Computed values

## intermetallic SrNi4Sn2 (I4/mcm, tetragonal)
DFT-LDA results
total spin moment: 0.00 μB/formula unit

## Ti5ZnSb3 (titanium zinc antimonide) (P6_3/mcm, hexagonal)
r2SCAN meta-GGA results
total spin moment: 0.00 μB/formula unit

## Li2MgTiO4 (lithium magnesium titanium oxide) (I-4m2, tetragonal)
r2SCAN meta-GGA results
total spin moment: 0.00 μB/formula unit

## intermetallic DyThNi4 (Pmmm, orthorhombic)
r2SCAN meta-GGA results
remark: 4f moments left out; the magnetic order is undecided
total spin moment: 0.00 μB/formula unit

## VNbO4 (vanadium niobium oxide) (Cmmm, orthorhombic)
PBE+rVV10L results
remark: other calculations of this phase find no net moment
total spin moment: 1.82 μB/formula unit

## Li3TaS4 (P-43m)
r2SCAN+rVV10 results
total spin moment: 0.00 μB/formula unit

## Cs4KCuO3 (cesium potassium copper oxide) (Immm, orthorhombic)
r2SCAN meta-GGA results
total spin moment: 0.00 μB/formula unit

## GdGaO3 (gadolinium gallium oxide) (Pnma, orthorhombic)
r2SCAN meta-GGA results
total spin moment: 0.00 μB/formula unit

## cubic perovskite NiTlF3
r2SCAN+U results
total spin moment: 0.00 μB/formula unit

## Zr3N4 (Pnma)
HSE06 hybrid DFT results
total spin moment: 0.00 μB/formula unit

## In4As3Se (I-42m)
r2SCAN+rVV10 results
total spin moment: 0.00 μB/formula unit

## ZrAgSi2O7 (C2, monoclinic)
r2SCAN meta-GGA results
total spin moment: 0.00 μB/formula unit

## intermetallic Co3Al (P-3m1, trigonal)
r2SCAN meta-GGA results
total spin moment: 0.00 μB/formula unit

## CsSrH3 (cesium strontium hydride) (Pm-3m, cubic)
r2SCAN+rVV10 results
total spin moment: 0.00 μB/formula unit

## intermetallic RbAu4Pb4 (P4_2/nmc, tetragonal)
r2SCAN+rVV10 results
total spin moment: 0.00 μB/formula unit

## intermetallic MgCo2 (Fd-3m, cubic)
r2SCAN meta-GGA results
total spin moment: 3.2 μB/formula unit